Calculated properties

We ran BEEF-vdW on SrAu₃ (R3̄m, no. 166) (using the SrZn₃ cell parameters) and found that its calculated band gap is 0.00 eV.
When MnNbO3 (P-1) is calculated with r²SCAN+U, the isochoric specific heat at 298 K is 0.500 J/(g K).